ThMgIr4 (space group F-43m) by r²SCAN => energy above hull 0.0 meV/atom, cohesive energy 6.65 eV/atom, states at Fermi level 0.60 per eV per atom, unenhanced Sommerfeld coefficient 8.46 mJ/(mol K²), density 15.96 g/cm³, formation energy with spin-orbit coupling -0.645 eV/atom
FeRbCl₃ (space group #15) by r2SCAN+U => vibrational entropy (50 K) 38.5 J/(mol K), vibrational entropy (100 K) 89.0 J/(mol K), vibrational entropy (200 K) 161.0 J/(mol K), vibrational entropy (298 K) 207.5 J/(mol K), vibrational entropy (600 K) 293.0 J/(mol K), vibrational entropy (1000 K) 356.0 J/(mol K)
Be₂AgCl₆ (space group #15) by r²SCAN => energy above hull 67 meV/atom, cohesive energy 3.24 eV/atom, states at Fermi level 0.27 per eV per atom, unenhanced Sommerfeld coefficient 5.67 mJ/(mol K²), density 2.89 g/cm³
Ga₂ZnCuLi₄ (space group #115) by r²SCAN => energy above hull 1 meV/atom, cohesive energy 2.46 eV/atom, states at Fermi level 0.26 per eV per atom, unenhanced Sommerfeld coefficient 4.96 mJ/(mol K²), density 4.48 g/cm³